At the PET-OMAD-S (machine-learned potential) level, Ni2ScSi2 (#69) shows a cell volume of 271.1 Å³ and a number of atoms in the cell of 20.
At the BEEF-vdW level, Y4AsS3 (#139) shows a cell volume (Z = 2) of 355.3 Å³ and a volume per atom of 22.20 Å³.
According to revTPSS, SnZnO3 (#38) has a cell volume of 169.4 Å³ and a number of atoms in the cell of 10.
At the DFT (r2SCAN) level, Os2ZrLu (#225) shows a cell volume of 285.0 Å³ and a number of formula units Z of 4.
According to PBE+D3, epsilon-Bi2O3 has a cell volume (20 atoms) of 372.5 Å³.
At the r²SCAN+rVV10 level, Co2GeTe5 (P2/m) shows a cell volume of 389.9 Å³, a number of atoms in the cell of 16 and a volume per atom of 24.37 Å³.
At the PET-OMat-S (machine-learned potential) level, Nb2Ta6Sc (#164) shows a cell volume (9 atoms) of 168.8 Å³.
According to r²SCAN+rVV10, Tl2MnSiTe4 (I-42m) has a cell volume (16 atoms) of 492.7 Å³.